Simulation summary

lanthanum (111) in contact with nickel monosilicide (011) by r2SCAN+rVV10 (remark: this method failed its lab check) => reversible work per unit area to separate the interface into two free surfaces 3.15 J m-2, adhesion work (no more than twice the surface energy of the metal) 1.70 J m-2, θ<sub>c</sub> 0 °